First-principles data

| Crystal | Space group | Functional | Result |
|---|---|---|---|
| BaReO4Cl | Pmn2_1, #31 | DFT (r2SCAN) | nearest neighbours (Re–O) 1.72 Å; nearest neighbours (Ba–O) 2.75 Å; nearest neighbours (Ba–Cl) 3.15 Å |
| NaBa2YTe4 | P2/m, #10 | r²SCAN+rVV10 | nearest neighbours (Y–Te) 3.10 Å; nearest neighbours (Na–Te) 3.21 Å; nearest neighbours (Ba–Te) 3.40 Å |
| IrCuGa | P-6m2 | DFT (r2SCAN) | nearest neighbours (Cu–Ga) 2.35 Å; nearest neighbours (Ir–Cu) 2.73 Å |
| Y2Rh2Ga | Immm, #71 | DFT (r2SCAN) | nearest neighbours (Rh–Ga) 2.55 Å; nearest neighbours (Y–Rh) 2.91 Å |